Calculated properties

ZrPd15Sn4 (P4/mmm, tetragonal) by r2SCAN => N(EF) 0.20 per eV per atom
HfFeSi2 (Pnma, orthorhombic) by r2SCAN => N_5d(EF) of Hf in states/(eV·Hf atom) 0.26, N_3d(EF) of Fe in states/(eV·Fe atom) 0.33, N_3p(EF) of Si in states/(eV·Si atom) 0.050
glassy Ta0.37Hf0.35Ge0.22W0.06O2.25 by r2SCAN+rVV10 (remark: a learned potential made the glass) => harmonic cV at 500 K 0.368 kJ/(kg K), harmonic cV at 600 K 0.382 kJ/(kg K)
C15 YNi2 (100)/cubic SrO (100) by r2SCAN+rVV10 with HSE06 band edges (remark: this method failed a lab check: a barrier's change between two metals on one substrate) => Schottky barrier to the conduction band 0.89 eV, Schottky barrier to the valence band 3.89 eV
tetragonal Cr5B3 (001)/tetragonal ZrO2 (100) junction by r2SCAN+rVV10 (remark: this method failed a lab check: work of separation) => ideal work of separation (W_sep) 2.61 J/m2
SrBiO3 (R-3c, rhombohedral) by r2SCAN => unscreened intraband plasma energy 3.46 eV, lowest plasmon energy ħω_pl 1.55 eV, interband transition threshold 2.57 eV, energy width of the transparent range above the plasmon 1.02 eV, percentage of solar radiation absorbed by an opaque slab 62 %, visible light transmission (VLT) through a 10 nm film 94 %
MgAl2Se4 (R-3m), start: r²SCAN by GW (G₀W₀@r2SCAN) => calculated band gap 2.8 eV
La3Zr2TaN6 (C2/m, monoclinic) by HSE06 => calculated energy gap including spin-orbit interaction 0.00 eV